| Crystal | Space group | Method | Calculated band gap [eV] |
|---|---|---|---|
| Rb$_{2}$LiInH$_{6}$ | Fm-3m, No. 225 | HSE12 | 2.4 |